- Ta4Sn [C2/m]: r2SCAN average partial charge on tantalum by Bader partitioning 0.16 e, average partial charge on tin by Bader partitioning -0.63 e
- HgHfS2 [R3m, rhombohedral]: r2SCAN+rVV10 average partial charge on mercury by Bader partitioning 0.04 e, average partial charge on hafnium by Bader partitioning 2.22 e, average partial charge on sulfur by Bader partitioning -1.13 e
- Ca3AgO4 [Pm-3m, cubic]: r2SCAN average partial charge on silver by Bader partitioning 0.77 e, average partial charge on calcium by Bader partitioning 1.54 e, average partial charge on oxygen by Bader partitioning -1.35 e
- ScMnP [P-62m, hexagonal]: r2SCAN average partial charge on scandium by Bader partitioning 1.51 e, average partial charge on manganese by Bader partitioning 0.28 e, average partial charge on phosphorus by Bader partitioning -1.79 e
- Mg2AsPO7 [Cm]: r2SCAN average partial charge on magnesium by Bader partitioning 1.78 e, average partial charge on arsenic by Bader partitioning 2.94 e, average partial charge on phosphorus by Bader partitioning 3.90 e, average partial charge on oxygen by Bader partitioning -1.49 e
- ZnVO3 [Pnma, orthorhombic]: r2SCAN+U average partial charge on zinc by Bader partitioning 1.38 e, average partial charge on vanadium by Bader partitioning 2.23 e, average partial charge on oxygen by Bader partitioning -1.20 e
- α-thorium chloride: r2SCAN+rVV10 average partial charge on thorium by Bader partitioning 2.64 e, average partial charge on chlorine by Bader partitioning -0.66 e
- Nd3SbO7 [Cmcm]: r2SCAN average partial charge on neodymium by Bader partitioning 2.22 e, average partial charge on antimony by Bader partitioning 3.05 e, average partial charge on oxygen by Bader partitioning -1.39 e
- CuMnTe3 [P-1, triclinic]: r2SCAN average partial charge on copper by Bader partitioning 0.28 e, average partial charge on manganese by Bader partitioning 0.86 e, average partial charge on tellurium by Bader partitioning -0.38 e
- Y8Si3Te3Se [R-3m]: r2SCAN+rVV10 average partial charge on yttrium by Bader partitioning 1.59 e, average partial charge on silicon by Bader partitioning -2.25 e, average partial charge on tellurium by Bader partitioning -1.48 e, average partial charge on selenium by Bader partitioning -1.52 e
- CeAcN2I [P2_1/m, monoclinic]: r2SCAN+rVV10 average partial charge on cerium by Bader partitioning 1.97 e, average partial charge on actinium by Bader partitioning 2.01 e, average partial charge on nitrogen by Bader partitioning -1.60 e, average partial charge on iodine by Bader partitioning -0.77 e
- Mg4CrRh5 [P4/mmm, tetragonal]: r2SCAN average partial charge on magnesium by Bader partitioning 1.58 e, average partial charge on chromium by Bader partitioning 0.95 e, average partial charge on rhodium by Bader partitioning -1.46 e
- RbNH2SO3 [Pbca, orthorhombic]: r2SCAN average partial charge on rubidium by Bader partitioning 0.91 e, average partial charge on nitrogen by Bader partitioning -1.39 e, average partial charge on hydrogen by Bader partitioning 0.46 e, average partial charge on sulfur by Bader partitioning 3.87 e, average partial charge on oxygen by Bader partitioning -1.43 e
- InAl2Sb3 [Cc, monoclinic]: r2SCAN+rVV10 average partial charge on indium by Bader partitioning 0.53 e, average partial charge on aluminum by Bader partitioning 1.80 e, average partial charge on antimony by Bader partitioning -1.38 e
- LiLaMg2Ge2 [P-3m1, trigonal]: r2SCAN average partial charge on lithium by Bader partitioning 0.85 e, average partial charge on lanthanum by Bader partitioning 1.52 e, average partial charge on magnesium by Bader partitioning 1.49 e, average partial charge on germanium by Bader partitioning -2.67 e
- Li3V5O10 [P-1]: r2SCAN+U average partial charge on lithium by Bader partitioning 0.91 e, average partial charge on vanadium by Bader partitioning 2.02 e, average partial charge on oxygen by Bader partitioning -1.28 e
- RbCuCdSe2 [Cmme, orthorhombic]: r2SCAN+rVV10 average partial charge on rubidium by Bader partitioning 0.82 e, average partial charge on copper by Bader partitioning 0.25 e, average partial charge on cadmium by Bader partitioning 0.74 e, average partial charge on selenium by Bader partitioning -0.91 e
- BaIrSi2 [R-3m, rhombohedral]: r2SCAN average partial charge on barium by Bader partitioning 1.18 e, average partial charge on iridium by Bader partitioning -1.95 e, average partial charge on silicon by Bader partitioning 0.39 e
- Ba2InGaO5 [Imma, orthorhombic]: r2SCAN average partial charge on barium by Bader partitioning 1.57 e, average partial charge on indium by Bader partitioning 1.93 e, average partial charge on gallium by Bader partitioning 1.87 e, average partial charge on oxygen by Bader partitioning -1.39 e
- Y2Ti4Ga3C3 [C2/c]: r2SCAN average partial charge on yttrium by Bader partitioning 1.68 e, average partial charge on titanium by Bader partitioning 1.51 e, average partial charge on gallium by Bader partitioning -1.08 e, average partial charge on carbon by Bader partitioning -2.05 e
- K2NiF4-type Ba2RuO4: r2SCAN average partial charge on barium by Bader partitioning 1.55 e, average partial charge on ruthenium by Bader partitioning 1.79 e, average partial charge on oxygen by Bader partitioning -1.22 e
- Nb4MnRu5 [C2/m, monoclinic]: r2SCAN average partial charge on niobium by Bader partitioning 1.17 e, average partial charge on manganese by Bader partitioning 0.14 e, average partial charge on ruthenium by Bader partitioning -0.97 e
- Sr2TiGeO6 [Fm-3m]: r2SCAN average partial charge on strontium by Bader partitioning 1.62 e, average partial charge on titanium by Bader partitioning 2.33 e, average partial charge on germanium by Bader partitioning 2.56 e, average partial charge on oxygen by Bader partitioning -1.36 e
- pentamagnesium digallide [Ibam, orthorhombic]: r2SCAN average partial charge on magnesium by Bader partitioning 1.41 e, average partial charge on gallium by Bader partitioning -3.53 e